{"formula": "LaOI", "sg": "#139", "xc": "PBEsol, at the ground state's structure", "estimated depth of the Ce³⁺ 5d level below the conduction band edge [eV]": 0.63}
{"formula": "Rb3GdSc2O6", "sg": "#182", "xc": "PBEsol, at the ground state's structure", "estimated depth of the Ce³⁺ 5d level below the conduction band edge [eV]": 0.37}
{"formula": "KGdI4", "sg": "P-1", "xc": "PBEsol, at the ground state's structure", "estimated depth of the Ce³⁺ 5d level below the conduction band edge [eV]": 0.79}